DFT results

1. HfAu8 (I4/mmm): r²SCAN cell volume (Z = 2) 322.2 Å³
2. RuZn3 (Pm-3m): r²SCAN volume of the unit cell 53.40 Å³, number of atoms in the cell 4
3. wurtzite BP: CHGNet 0.3.0 (machine-learned potential) cell volume (4 atoms) 46.77 Å³
4. Na3AsS4 (I-43m): r²SCAN unit-cell volume 349.6 Å³, number of formula units Z 2
5. Zn3Ta2O8 (Cmce): PBEsol cell volume V 627.4 Å³, number of formula units Z 4, volume per atom 12.07 Å³
6. ScGaN2 (P4/mmm): PET-OMAD-S (machine-learned potential) unit cell volume 41.75 Å³, number of atoms in the cell 4, volume per atom 10.44 Å³
7. Co2Sn3 (P63/mmc): SevenNet-l3i5 (machine-learned potential) volume of the conventional unit cell 190.2 Å³, number of formula units Z 2
8. Y6Ge3SeS2 (C2/m): HISS unit cell volume (Z = 2) 578.4 Å³, volume per atom 24.10 Å³